formula	space group	functional	result
trigonal BiB$_2$O$_4$F	P3$_2$	r²SCAN	average Bader volume of Bi 17.7 Å³; average Bader volume of B 1.1 Å³; average Bader volume of O 12.6 Å³; average Bader volume of F 14.1 Å³
Fe4(PO4)3(OH)3	C2/c	r2SCAN+U	average Bader volume of Fe 7.7 Å³; average Bader volume of H 2.0 Å³; average Bader volume of P 2.7 Å³; average Bader volume of O 14.7 Å³
orthorhombic CuSiO$_3$	Pmma	r2SCAN+rVV10	average Bader volume of Cu 10.3 Å³; average Bader volume of Si 2.8 Å³; average Bader volume of O 14.3 Å³
TiTaVIr	Pmmm	r²SCAN	average Bader volume of Ti 10.0 Å³; average Bader volume of Ta 15.6 Å³; average Bader volume of V 12.7 Å³; average Bader volume of Ir 22.7 Å³